Calculated properties

r2SCAN+SOC run on Nd2O2Te (I4/mmm) finished: S (undoped, 900 K) = 724 μV/K
r2SCAN run on vanadium disilicide (VSi2) (Fddd) (remark: without LO-TO splitting) finished: ω_max(Γ) = 484 1/cm
r2SCAN run on Mg2Ir3PdSi4 (P-4m2) finished: small-sphere absorption in water over the 400–700 nm range = 18 μm²/μm³, small-sphere absorption in water over the 700–1350 nm range = 4.8 μm²/μm³
r2SCAN run on Sr2VN3 (C2/c) finished: conduction-band density-of-states effective mass = 1.3 m_0, effective conduction band density of states (300 K) = 3.6e+19 cm^-3, energy separation to the next conduction band = 0.06 eV, hole eff. mass = 1.5 m_0, valence-band density-of-states effective mass = 2.7 m_0, effective density of states at the valence band edge at 300 K = 1.1e+20 cm^-3